r2SCAN+rVV10 predicts that Pd2Pb2Ge [Pnnm] has a unit cell volume of 420.6 Å³, a number of atoms in the cell of 20 and a volume per atom of 21.03 Å³.

r2SCAN+U predicts that FeCr<sub>3</sub>O<sub>6</sub> [R3, No. 146] has a cell volume V (hexagonal axes, Z = 3) of 295.2 Å³ and a volume per atom of 9.840 Å³.

DFT-PBEsol gives CdTiO<sub>3</sub> (cadmium metatitanate) [R32, No. 155] a volume of the unit cell (hexagonal axes, Z = 6) of 353.5 Å³.

DFT (r2SCAN) predicts that Ag<sub>2</sub>HgGeSeS<sub>3</sub> [Pmn2<sub>1</sub>, No. 31] has a unit cell volume of 383.2 Å³ and a number of formula units Z of 2.

DFT (r2SCAN) predicts that YMg<sub>4</sub>Ga<sub>2</sub> [Cmmm, No. 65] has a unit cell volume (14 atoms) of 302.1 Å³.

r2SCAN+rVV10 gives SOF2 [P21/c] a volume of the conventional unit cell of 475.5 Å³ and a number of atoms in the cell of 32.

DFT (r2SCAN) gives MgBe<sub>2</sub>Te<sub>3</sub> [Cc, No. 9] a volume of the unit cell of 624.5 Å³ and a number of formula units Z of 4.

AM05 predicts that Mn2V2O7 [C2/m] has a unit cell volume of 267.3 Å³, a number of formula units Z of 2 and a volume per atom of 12.15 Å³.

DFT-PBEsol gives LuNiC<sub>2</sub> [P4/nmm, No. 129] a volume of the conventional unit cell of 85.12 Å³ and a number of formula units Z of 2.

DFT (r2SCAN) predicts that Zn<sub>2</sub>Ge<sub>2</sub>P<sub>2</sub>SbAs [P1, No. 1] has a unit cell volume of 179.8 Å³, a number of formula units Z of 1 and a volume per atom of 22.47 Å³.

r2SCAN+U gives Mn$_2$O$_6$RuSc [R3] a cell volume V (hexagonal axes, Z = 3) of 334.2 Å³.

CHGNet 0.3.0 (machine-learned potential) gives Zr<sub>3</sub>Si [P4<sub>2</sub>/n, No. 86] a unit cell volume of 664.5 Å³, a number of atoms in the cell of 32 and a volume per atom of 20.77 Å³.